Computed values

According to HSE06, the Ba3Fe2O5Te (101) surface [P4/mmm] (top layer half a layer of BaTe, then O, from the bulk band edges) has a surface IP of 3.59 eV.
At the HSE06 level, an ultrathin sheet of Hf3TiS4Se4 shows an IP of 6.28 eV.